- Zr₃PdS₆ (space group #148): r2SCAN meta-GGA real relative permittivity (n² − k²) at 633 nm 3.9, imaginary dielectric function ε_2(633 nm) 6.4